Calculated properties

r2SCAN run on SrW2O6 in C2/m, (11-1) surface finished: surface ionization energy = 5.04 eV
r2SCAN run on orthorhombic CaZrO3 in Pnma, (001) surface finished: surface ionization energy = 6.13 eV
r2SCAN run on CaTiPd2Bi2 in I-42d, (001) face finished: surface ionization energy = 3.96 eV
HSE06 run on CaLaFe2O6 in Pmn21, (001) face, top layer 2 O, then O, from the bulk band edges finished: surface ionization energy = 6.15 eV
r2SCAN run on DyUO4 in Fd-3m, (110) face (remark: 4f levels left out) finished: surface ionization energy = 3.82 eV
HSE06 run on Y2AgAuS4 in P-6m2, (11-20) face, top layer Y2AgAuS4, then Y2AgAuS4, from the bulk band edges finished: surface ionization energy = 5.91 eV
HSE06 run on antifluorite Rb2Se in Fm-3m, (331) surface, ending in Rb over Se, from the bulk band edges finished: surface ionization energy = 3.96 eV
HISS run on SrTeO4, (100)-cut slab, thickness t ≈ 8 Å finished: ionization energy = 8.41 eV
HSE06 run on AgHfO(PO4) in C2/c, (100) face, top layer O, then O and AgHfOP, from the bulk band edges finished: surface ionization energy = 7.33 eV
PBEsol+D3(BJ) run on RbGeSbBr6 in P312, (11-20) face, 3.6 Å thick layer finished: surface ionization energy = 5.83 eV
r2SCAN run on Sr2PtTiO6 in I4/m, (100) surface finished: surface ionization energy = 5.70 eV
HSE06 run on zavaritskite (BiOF), (100) face, top layer BiOF, then BiOF, from the bulk band edges finished: surface ionization energy = 6.16 eV
r2SCAN run on stannite Cu2HgGeTe4, (001) face finished: surface ionization energy = 4.77 eV
PBEsol run on In3P2As in Cc, (010) face, 18.9 Å thick layer finished: surface ionization energy = 5.03 eV
r2SCAN run on BaRuO4F in P-1, (010) face, top layer O, then O, from the bulk band edges finished: surface ionization energy = 6.13 eV
LDA run on Ba2Ta2O7 in C2/m, (110) face, 6.2 Å thick layer finished: surface ionization energy = 6.27 eV